Computed values

Task: estimate the r²SCAN+U result for Ni2WO6 (P-3).
Answer: conventional cell volume (Z = 4) 472.3 Å³ and volume per atom 13.12 Å³

Q: What does r2SCAN give for Zr₂Co (No. 140)?
A: The cell volume V is 221.5 Å³, the number of atoms in the cell is 12 and the volume per atom is 18.46 Å³.

Task: estimate the PBEsol result for Y₅Sn₂Te₅ (No. 139).
Answer: volume of the unit cell 679.2 Å³ and number of formula units Z 2

Q: What does PET-OMAD-S+D3(BJ) (machine-learned potential) give for Rb3Cl2Br (P-3m1)?
A: The unit cell volume (6 atoms) is 207.3 Å³.